Mg₂ScPaS₆ in R3, no. 146 by r²SCAN -> calculated bandgap 2.12 eV
Sn<sub>2</sub>Se<sub>3</sub>Te in Pmn2<sub>1</sub>, freestanding sheet, 2-layer slab by LDA (remark: doubtful) -> E<sub>vac</sub> − E<sub>VBM</sub> 5.45 eV
Sr2Mn2SnO8 in C2/m by HSE06 -> lattice constant a 11.71 Å, cell length b 5.904 Å, c-axis lattice parameter 5.300 Å, mass per unit volume 5.127 g/cc, ⟨d<sub>NN</sub>⟩ 1.992 Å, lattice angle β of the conventional cell 109.9 °
Zn<sub>2</sub>Fe(PO<sub>4</sub>)<sub>2</sub> in P-1 by r²SCAN+U -> E<sub>form</sub> -2.20 eV atom⁻¹
YAM (Y<sub>4</sub>Al<sub>2</sub>O<sub>9</sub>), point defect N<sub>O</sub>, 4e site at (0.43, 0.24, 0.62), most favorable growth conditions for the defect by r²SCAN with HSE06 band edges -> defect formation energy ΔH<sub>D</sub>,q (q = +3, E<sub>F</sub> = E<sub>V</sub>) -1.87 eV, defect formation energy ΔH<sub>D</sub>,q (q = 0, E<sub>F</sub> = E<sub>V</sub>) 2.55 eV, defect formation energy ΔH<sub>D</sub>,q (q = -1, E<sub>F</sub> = E<sub>V</sub>) 4.96 eV
β-PdCu, point defect Cr<sub>Cu</sub>, sublattice concentration 1/16 by r²SCAN+rVV10 (remark: doubtful) -> mean density of states in a window of roughly ±0.4 eV centred on E<sub>F</sub> 0.667 states/eV per atom
Ca2(Se2O5)(SeO3) in P-1, Mg on Ca's site, site 2i at 0.21 0.34 0.04, in the growth that favours it most by r²SCAN with HSE06 band edges (remark: further charges may be stable) -> defect formation energy with E<sub>F</sub> halfway between the VBM and CBM 0.49 eV
C<sub>8</sub>H<sub>8</sub>BiCl<sub>3</sub>N<sub>4</sub> in P-1 by r²SCAN+rVV10 -> K/G 2.53, longitudinal wave speed c<sub>L</sub> 3.03 km s⁻¹, transverse elastic wave velocity v<sub>t</sub> 1.54 km s⁻¹, mean sound velocity v<sub>m</sub> 1.73 km s⁻¹, Debye temp. 220 K, minimum phonon thermal conductivity 0.62 W/(m·K)
C2/c LuNbO4(22-1) on R-3m Ca2PI(0001) by r²SCAN+rVV10 -> work of separation 0.62 J/m2, shortest interatomic distance across the interface 2.44 Å, dipole potential step across the interface 0.04 eV
Ba2NbVO6 in I4/mmm by r²SCAN+U -> abs(C<sub>Q</sub>) for Nb 26.7 MHz, Nb NQR frequency ν<sub>NQR</sub> (highest line) 4.45 MHz, electric field gradient V<sub>zz</sub> at V -7.46 ×10²¹ V/m², asymmetry parameter of the electric field gradient at V 0.00, abs(C<sub>Q</sub>) for V 9.38 MHz, V NQR frequency ν<sub>NQR</sub> (highest line) 2.01 MHz
PtPdNi<sub>2</sub>Si<sub>2</sub> in P4mm by GGA-PBEsol -> lowest q = 0 optical phonon frequency ν<sub>opt</sub> (minus sign if imaginary) 107.1 cm^-1, basal-plane ρ<sub>e</sub>-ph at 300 K 10.39 uOhm cm, ρ<sub>ph</sub>(300 K) along c 13.23 uOhm cm, electron-phonon mass enhancement parameter λ 0.121, electron mean free path at 300 K 25.50 nm
tetragonal Mn2B in I4/mcm by rev-vdW-DF2 (remark: in its own antiferromagnetic order) -> magnetic moment 0.00 μB per atom
Mn3GeS7 in P1 by r²SCAN+rVV10 -> maximum integrated spin magnetization within an atomic sphere 3.48 Bohr magnetons
Al<sub>4</sub>GeSb<sub>2</sub>Se in I-42m by PET-MAD-S 1.6 (machine-learned potential) -> C<sub>44</sub> 40.09 GPa, isotropic Poisson ratio (VRH) 0.265, longitudinal sound speed in the polycrystalline material 4.948 km s⁻¹, S-wave velocity of the polycrystalline material 2.799 km s⁻¹, elastic Debye temperature θ<sub>D</sub> 310.9 K
ScMgAl in P6<sub>3</sub>/mmc by r²SCAN -> Sc 3d partial density of states at the Fermi level per eV per Sc atom 0.52, Al 3p partial density of states at the Fermi level per eV per Al atom 0.22
La2Au in Immm by r²SCAN+SOC -> mean density of states in a window of roughly ±0.4 eV centred on E<sub>F</sub> 1.262 states/eV per atom
KSi<sub>2</sub>N<sub>3</sub> in Cmc2<sub>1</sub> by r²SCAN -> mean on-site interatomic force constant (IFC) for K 109 N/m, mean on-site interatomic force constant (IFC) for Si 535 N/m, mean on-site interatomic force constant (IFC) for N 387 N/m
MgHf<sub>2</sub>C in P6<sub>3</sub>/mmc by r²SCAN -> real part ε<sub>1</sub> of the complex permittivity for 633 nm light -1.7, optical dielectric constant (imaginary part, 633 nm) 13
SrAl<sub>2</sub>O<sub>4</sub> in P2<sub>1</sub>, point defect Pr<sub>Sr</sub>, 2a site (0.2, 0, 0.03), most favorable growth conditions for the defect by r²SCAN with HSE06 band edges (remark: further charges may be stable) -> defect formation energy ΔH<sub>D</sub>,q (q = +1, E<sub>F</sub> = E<sub>V</sub>) -3.99 eV, defect formation energy ΔH<sub>D</sub>,q (q = 0, E<sub>F</sub> = E<sub>V</sub>) 1.06 eV, defect formation energy ΔH<sub>D</sub>,q (q = -1, E<sub>F</sub> = E<sub>V</sub>) 7.97 eV
Cs<sub>2</sub>Al<sub>2</sub>P<sub>2</sub>S in C2/m, point defect P<sub>S</sub><sup>0</sup>, calculated in a cell of 35 atoms by AM05 -> total spin moment m<sub>s</sub> of the cell 1 Bohr magnetons, maximum site-projected spin moment 0.596 Bohr magnetons
DyH<sub>2</sub>(111) grown on SrF<sub>2</sub>(111) by r²SCAN+rVV10 -> shortest interatomic distance across the interface 2.26 Å, dipole potential step across the interface 1.11 eV
InBiO<sub>2</sub> in P6<sub>3</sub>/mmc by GGA-PBEsol -> cell volume per atom 16.7 Å³/atom
Ra<sub>2</sub>UO<sub>3</sub>N in Immm by r²SCAN -> average atomic basin volume of radium from Bader analysis 28.9 Å3, average atomic basin volume of uranium from Bader analysis 15.2 Å3, average atomic basin volume of oxygen from Bader analysis 16.1 Å3, average atomic basin volume of nitrogen from Bader analysis 14.8 Å3
KCuAm2Se4 in Cmcm by r²SCAN+rVV10 -> Cu–Se nearest-neighbor distance 2.43 Å, Am–Se nearest-neighbor distance 2.87 Å, K–Se nearest-neighbor distance 3.25 Å
HfNi<sub>12</sub>Zn<sub>2</sub>Ga in P4/mmm by r²SCAN -> cell volume per atom 11.4 Å³/atom
C<sub>8</sub>H<sub>7</sub>Co<sub>2</sub>O<sub>6</sub>P in Cc by r²SCAN+rVV10 -> H–O nearest-neighbor distance 0.97 Å, H–C nearest-neighbor distance 1.08 Å, C–O nearest-neighbor distance 1.25 Å, first-neighbor distance r(C–C) 1.38 Å, P–O nearest-neighbor distance 1.52 Å, Co–O nearest-neighbor distance 1.98 Å
Fe<sub>2</sub>Rh<sub>3</sub>Cu in P4/mmm by r²SCAN -> imaginary part of the interband dielectric function at 0.5 eV 14, imaginary part of the interband dielectric function at 0.75 eV 26, imaginary part of the interband dielectric function at 1 eV 23, imaginary part of the interband dielectric function at 1.25 eV 27, imaginary part of the interband dielectric function at 1.5 eV 39, imaginary part of the interband dielectric function at 2 eV 32
marcasite FeTe<sub>2</sub> in Pnnm by GGA-PBEsol (remark: doubtful: the gap is so narrow that the bands may be crossed or inverted) -> calculated direct band gap 0.629 eV
MgCd7SSe7 in P3m1, -1.5% biaxial strain in the (0001) plane, other dimensions held by HSE06 (remark: without LO-TO splitting) -> maximum zone-center phonon frequency (no LO-TO splitting) 316 cm^-1
Pd(111) grown on GaSe(0001) (P6<sub>3</sub>/mmc) by r²SCAN+rVV10 -> shortest interatomic distance across the interface 2.44 Å, dipole potential step across the interface 0.78 eV
LaScGa in P4/nmm by r²SCAN -> n(La 5d) per atom summed over filled states 2.1, occupied La 5d band center relative to the Fermi level -1.34 eV, n(La 4f) per atom summed over filled states 0.1, occupied La 4f band center relative to the Fermi level -0.95 eV, n(Sc 3d) per atom summed over filled states 1.7, occupied Sc 3d band center relative to the Fermi level -1.25 eV
1L-ZrSeS/1L-PtSTe by r²SCAN+rVV10 (remark: unreliable, as it has next to no gap) -> binding energy between the layers 14.7 meV/Å², interlayer distance 3.54 Å, interlayer dipole step 0.266 eV